Within RPBE, zinc-blende tantalum carbide is found to have a cell volume (Z = 4) of 114.7 Å³.

Within PBEsol, CdCuO$_{4}$V (No. 63) is found to have a volume of the conventional unit cell of 344.4 Å³ and a number of formula units Z of 4.

Ag$_{2}$GeHgTe$_{4}$ (No. 31) was studied in PBEsol, where its cell volume equals 499.3 Å³ and its number of formula units Z equals 2.

Within MACE-MPA-0 (machine-learned potential), Au$_{4}$Pt$_{4}$Zr (No. 139) is found to have a conventional cell volume of 306.6 Å³ and a number of formula units Z of 2.

As$_{3}$GeIr$_{6}$K (No. 187) was studied in r2SCAN, where its unit cell volume equals 174.9 Å³, its number of atoms in the cell equals 11 and its volume per atom equals 15.90 Å³.

Sc2RuFeO6 (C2/m) was studied in PBEsol (remark: doubtful), where its volume of the unit cell equals 226.2 Å³, its number of atoms in the cell equals 20 and its volume per atom equals 11.31 Å³.

Li2TaNbO6 (P4/mmm) was studied in MACE-MPA-0 (machine-learned potential), where its unit cell volume equals 125.9 Å³, its number of atoms in the cell equals 10 and its volume per atom equals 12.59 Å³.

AgCa$_{2}$Sn$_{2}$ (No. 127) was studied in r2SCAN, where its unit cell volume (10 atoms) equals 272.6 Å³.

Within PET-OMAD-S (machine-learned potential), LiInGa4Se8 (P-42m) is found to have a volume of the unit cell (14 atoms) of 344.2 Å³.

CuAgBr2 (R3m) was studied in PBEsol, where its unit cell volume (hexagonal axes, Z = 3) equals 301.6 Å³.

Within PET-OMat-S (machine-learned potential), GeHf$_{4}$Si (No. 124) is found to have a volume of the conventional unit cell of 229.0 Å³ and a number of formula units Z of 2.

HfN$_{2}$Zr (No. 59) was studied in r2SCAN, where its unit cell volume (8 atoms) equals 94.72 Å³ and its volume per atom equals 11.84 Å³.